{"formula": "Al2SnGeSe3S", "sg": "Cm", "xc": "LDA", "remark": "doubtful: the cell and its end members may not have kept one structure", "mixing energy relative to Al2Sn2Se3S and Al2Ge2Se3S in the Fmm2 structure [meV per atom]": -3.330}